First-principles data

r2SCAN meta-GGA gives YNi2Al10 (space group Cmcm) an yttrium 4d density of states at the Fermi energy per eV per yttrium atom of 0.81, a nickel 3d density of states at the Fermi energy per eV per nickel atom of 0.48 and an aluminum 3p density of states at the Fermi energy per eV per aluminum atom of 0.24.

r²SCAN+U predicts that SrCrVO5 (space group C2/c) (at 600 K) has a phonon frequency below which 50% of the heat is carried of 73 cm⁻¹ and a phonon frequency below which 90% of the heat is carried of 348 cm⁻¹.

r2SCAN meta-GGA gives SrGeSeO6 (space group P312) an EFG tensor eigenvalue Vzz for Sr of -8.08 ×10²¹ V/m², a Sr-site field-gradient asymmetry parameter of 0.00, a size of the Sr NMR quadrupolar coupling CQ of 59.6 MHz, a position of the highest-frequency peak in the strontium NQR spectrum of 9.93 MHz, an EFG tensor eigenvalue Vzz for Ge of 1.78 ×10²¹ V/m² and a Ge-site field-gradient asymmetry parameter of 0.00.

r²SCAN+rVV10 with HSE06 band edges gives TiPtGe(110) [F-43m] on a CuInTe2(110) [I-42d] substrate a valence band lineup (film measured from the substrate) of 0.166 eV and a conduction band lineup (film measured from the substrate) of 0.839 eV.

HSEsol+SOC predicts that 4BS (Pb5SO8) (ε_biax = +1% in the (001) plane) has a computed band gap Eg of 3.13 eV.

HSE06 hybrid DFT gives the (100) facet of RhCu3 (space group I4/mmm) (thickness t = 3.7 Å) a computed band gap Eg of 0.00 eV.

r2SCAN meta-GGA gives YbPdZn (space group Pnma) a bulk modulus K of 84 GPa.

r2SCAN meta-GGA predicts that AgUNbO6 (space group P-31c) has an electron effective mass mn* (density of states) of 16 m_e, a NC (300 K) of 1.6e+21 cm⁻³, an energy difference between the first and second conduction bands of 0.00 eV, a hole effective mass mh* of 2.5 m_e, a hole DOS effective mass of 4.8 m_e and an effective DOS Nv (T = 300 K) of 2.7e+20 cm⁻³.

r2SCAN meta-GGA predicts that HfZr3Ga2 (space group Fmm2) has a C44 of 44.6 GPa, a C55 of 88.7 GPa and a C66 of 86.3 GPa.

r²SCAN+rVV10 gives KMgCrSe3 (space group P21/m) a Bader partial charge averaged over K sites of 0.82 e, a Bader partial charge averaged over Mg sites of 1.63 e, a Bader partial charge averaged over Cr sites of 1.24 e and a Bader partial charge averaged over Se sites of -1.23 e.

r2SCAN meta-GGA gives Sc3NbRu4 (space group I4/mmm) a real part ε1 of the complex permittivity for 633 nm light of 5.1 and an imaginary permittivity ε″ at 633 nm of 24.

r2SCAN meta-GGA predicts that SrZn6 (space group Pnma) has an E_f of -0.18 eV/atom.

DFT-LDA gives CrFe5Al2 (space group I4/mmm) an elastic stiffness constant C13 of 204.1 GPa, an elastic stiffness constant C33 of 335.4 GPa, an elastic stiffness constant C44 of 173.4 GPa, a largest atomic spin magnetic moment of 2.043 μB, a MCA energy (positive for easy-axis anisotropy) of -0.009 meV atom⁻¹ and a magnetocrystalline anisotropy energy density (positive for an easy axis) of -0.131 MJ/m³.

r2SCAN meta-GGA predicts that BaCaAu2Ge2 (space group P-3m1) has an interband ε2 averaged over 800–2500 nm of 18.

r²SCAN+rVV10 gives C11H11CaNO7 (space group P-1) a Bader partial charge averaged over Ca sites of 1.68 e, a Bader partial charge averaged over C sites of 0.60 e, a Bader partial charge averaged over O sites of -1.27 e, a Bader partial charge averaged over N sites of -1.31 e and a Bader partial charge averaged over H sites of 0.18 e.

r2SCAN meta-GGA gives Ti3Mn2Ir (space group P4/mmm) a λ_dip (reflectance) of 510 nm and a minimum reflectance of the dip of 53 %.